DFT results

HSE06+D3 gives BCuGe2P4 (I-42m) a conventional cell volume (16 atoms) of 261.4 Å³.
DFT-PBE gives AsMo6Sn (Pm-3) a unit-cell volume of 128.2 Å³ and a number of atoms in the cell of 8.
DFT-PBEsol gives SrAgI5Br (P1) a conventional cell volume (Z = 1) of 323.4 Å³.
vdW-DF3-opt2 gives OScZr (P4/nmm) a unit cell volume (6 atoms) of 89.94 Å³.
rev-vdW-DF2 predicts that Cd5HgS3Se3 (P3m1) has a conventional cell volume of 335.2 Å³, a number of formula units Z of 1 and a volume per atom of 27.94 Å³.
DFT (r2SCAN) gives MgMoO4 (P-43m) a cell volume of 80.34 Å³, a number of atoms in the cell of 6 and a volume per atom of 13.39 Å³.
DFT (r2SCAN) gives C15 TiFe2 (Fd-3m) a cell volume V of 317.8 Å³ and a number of atoms in the cell of 24.
DFT (r2SCAN) gives Lu2MnS4 (Fd-3m) a unit cell volume of 1295 Å³ and a number of atoms in the cell of 56.
DFT-PBEsol predicts that chalcopyrite As2GeZn (I-42d) has a cell volume of 358.9 Å³ and a number of atoms in the cell of 16.
PBE+D3 gives S3SeSn2 (Cm) a cell volume V of 290.5 Å³ and a number of formula units Z of 2.
DFT (r2SCAN) gives AuBiMg4 (P4/mmm) a conventional cell volume (6 atoms) of 146.9 Å³.
PBEsol+U gives CaCo2Ge2 (I4/mmm) a cell volume V of 157.2 Å³ and a number of atoms in the cell of 10.
r²SCAN+rVV10 gives CuGa3As2Se2 (P-4m2) a cell volume (8 atoms) of 176.2 Å³.
DFT (r2SCAN) predicts that HfLaNO2 (I212121) has a unit cell volume of 278.2 Å³ and a number of atoms in the cell of 20.
r²SCAN+U gives As8CaCo3O16 (P2/m) a unit-cell volume (56 atoms) of 835.0 Å³.
DFT (r2SCAN) predicts that B16CuP16Si31 (C2) has a cell volume (Z = 2) of 1947 Å³.
DFT (r2SCAN) predicts that CaLaRhPt (Amm2) has a unit cell volume of 186.2 Å³, a number of formula units Z of 2 and a volume per atom of 23.27 Å³.
r²SCAN+rVV10 gives K2Ag2ZrSe4 (C222) a volume of the conventional unit cell of 509.2 Å³ and a number of atoms in the cell of 18.
DFT-PBEsol predicts that CrO4Rb3 (I-42m) has a unit cell volume (Z = 2) of 326.8 Å³ and a volume per atom of 20.42 Å³.
MACE-MPA-0 (machine-learned potential) predicts that FeGePrSi (Amm2) has a volume of the conventional unit cell (Z = 4) of 293.8 Å³.
SCAN+rVV10 predicts that Al5Cr (P6322) has a unit cell volume of 171.4 Å³ and a number of formula units Z of 2.
DFT-PBEsol predicts that CuPd2Zr (Pmmn) has a cell volume V (Z = 2) of 121.6 Å³.
MACE-MPA-0 (machine-learned potential) predicts that O6Pb2SnZr (Cm) has a volume of the conventional unit cell (Z = 2) of 296.3 Å³.
hybrid DFT (HSE06) gives Se2Si (P6322) a conventional cell volume (Z = 4) of 405.1 Å³.